DFT results

compound	space group	theory	calculated conduction band minimum relative to the small hole polaron level, with any spin-orbit correction to Eg [eV]
AgInZrF8	Cc	derived from HSE06, and from the study of self-trapping (r2SCAN, with the carrier's self-interaction removed), with any spin-orbit correction	1.69
GaNbSi22O48	C2	derived from HSE06, and from the study of self-trapping (r2SCAN+rVV10, with the carrier's self-interaction removed), with any spin-orbit correction	2.32